DFT results

Q: What does r²SCAN+rVV10 give for hexagonal Cs6CdS4 [P63mc]?
A: The Cd-site Vzz is 0.58 ×10²¹ V/m² and the EFG asymmetry (Cd) is 0.00.

Q: What does r²SCAN give for orthorhombic MoRh2Al8 [Immm]?
A: The imaginary dielectric function ε2 (interband only) at 3 eV is 18 and the imaginary dielectric function ε2 (interband only) at 5 eV is 16.

Q: What does MACE-MPA-0 (machine-learned potential) give for tetragonal Au2Cu2O3 [I41/amd]?
A: The B0 is 94 GPa.

Task: estimate the HSE result for GaTeI [Pnma].
Answer: calculated direct band gap 2.41 eV

Q: What does r²SCAN give for monoclinic Ag3HfF7 [Cm]?
A: The theoretical density is 6.64 g cm⁻³.

Task: estimate the r²SCAN result for orthorhombic In5Sn2Bi [Pbam].
Answer: plasma frequency ωp 5.10 eV, Fermi velocity vF (rms) 8.41 ×10⁵ m/s, product of electrical resistivity ρ and carrier mean free path λ 17.2 ×10⁻¹⁶ Ω m², smallest principal plasma frequency 3.92 eV, Drude plasma energy (maximum over directions) 5.81 eV and resistivity scaling figure of merit ρλ for the best axis 14.6 ×10⁻¹⁶ Ω m²

Task: estimate the OFR2 result for orthorhombic Zr4In2AlGa [Cmmm] (superlattice period 1 + 1).
Answer: N(E) within ~0.4 eV of EF 0.657 states/eV per atom

Q: What does HSEsol give for triclinic SrCu15ZnGa15Te32 [P1]?
A: The formation enthalpy is -0.43 eV per atom.